Computed values

We ran r2SCAN on NbTbO₄ (P2/c) and found that its density is 7.10 g/cm³ and its energy above competing phases is -116 meV/atom.
When LiBeH3 (C2) is calculated with r2SCAN, the density is 0.69 g/cm³, the energy above competing phases is 12 meV/atom and the cohesive energy is 2.74 eV/atom.
We ran r2SCAN on SnPd₂Li (Fm3̄m) and found that its density is 9.02 g/cm³, its energy above competing phases is -51 meV/atom, its cohesive energy is 3.90 eV/atom and its states at Fermi level is 0.37 per eV per atom.
We ran r²SCAN+U on CuMgCoO3 (P21/m) and found that its density is 5.55 g/cm³ and its energy above competing phases is 32 meV/atom.
When a random alloy of V0.5Fe1.5O3 (R-3c) is calculated with r²SCAN+U, the density is 5.15 g/cm³ and the volume above Vegard's law is 0.0 %.
We ran r²SCAN+rVV10 on non-crystalline Si₀.₆₆Ca₀.₃₄O₀.₅₃N₀.₇₆ (remark: a learned potential made the glass) and found that its density is 2.92 g/cm³.
We ran r²SCAN+rVV10 on Nb₂SrO₅ (Cmmm) and found that its density is 5.96 g/cm³, its energy above competing phases is 19 meV/atom, its cohesive energy is 6.77 eV/atom and its states at Fermi level is 0.20 per eV per atom.
When Pb₂GeS₃ (Amm2) is calculated with r2SCAN, the density is 6.615 g/cm³, the mean distance to the nearest neighbour is 2.585 Å, the lattice constant a is 12.44 Å, the lattice constant b is 4.061 Å, the lattice constant c is 11.59 Å and the mean distance from the Ge site to its first shell of neighbours is 2.316 Å.
We ran r2SCAN on Al₃Co₂Mo (P4/mmm) and found that its density is 6.519 g/cm³, its mean distance to the nearest neighbour is 2.485 Å, its lattice constant a is 2.803 Å, its lattice constant c is 9.556 Å and its mean distance from the Mo site to its 8 nearest neighbours is 2.777 Å.
We ran r2SCAN on Ca₃CTe (C2/m) and found that its density is 2.78 g/cm³, its energy above competing phases is 75 meV/atom, its cohesive energy is 4.01 eV/atom and its states at Fermi level is 0.29 per eV per atom.
When AlBa₂O₃Br (P4/nmm) is calculated with r2SCAN, the density is 5.501 g/cm³, the mean distance to the nearest neighbour is 2.323 Å, the lattice constant a is 3.934 Å, the lattice constant c is 16.75 Å and the mean distance from the Al site to its 5 nearest neighbours is 1.957 Å.
We ran r²SCAN+rVV10 on C₂H₇NS (Cc) and found that its density is 1.25 g/cm³, its energy above competing phases is 78 meV/atom and its cohesive energy is 3.80 eV/atom.